Computed values

compound  space group  method  remark  formation energy [eV/atom]  experiment
In3AsSb2  Cm  mBEEF  doubtful: it includes the strain energy of another functional's geometry  0.0  -
Au1 Br1 S2  C2221  rVV10  -  -0.2  -
In2Al2Sb3As  R3m  PBEsol+SOC  -  -0.1  -
Cr6 Ge6 Hf1 Ti5  P21/m  DFT-r2SCAN  -  -0.4  -
Cu1 Pd1 Y2  Fm-3m  DFT-r2SCAN  -  -0.6  -
Ca1 Co2 Zr1  P4/mmm  RPA@PBEsol  doubtful: it includes the strain energy of another functional's geometry  0.1  -
wurtzite AlN  P63mc  HSEsol  -  -1.6  formation enthalpy -318 kJ/mol (hexagonal, 298 K)
Ti5Mn3In  Imm2  BEEF-vdW  doubtful: it includes the strain energy of another functional's geometry  -0.1  -
Co1 Mo2 Ni1  Pmm2  TM  doubtful: it includes the strain energy of another functional's geometry  0.0  -
Sc2TeSe  R3m  DFT-r2SCAN  -  -1.6  -
As1 Co2 Te2  P63/mmc  r2SCAN+rVV10  -  -0.2  -
Ga3 Mg4 Mn3  Pmna  DFT-r2SCAN  -  -0.2  -
Cd2 Cl7 Na3  Cmc21  DFT-r2SCAN  -  -1.7  -
Pb4 Se5 Sn2 Te1  P3m1  DFT-r2SCAN  doubtful: it includes the strain energy of another functional's geometry  -0.5  -
Ag2 Be1 Se4 Sn1  I-4  DFT-PBEsol  -  -0.3  -
Mo16 O48 Sc1 Y15  Cm  r2SCAN+U  -  -3.0  -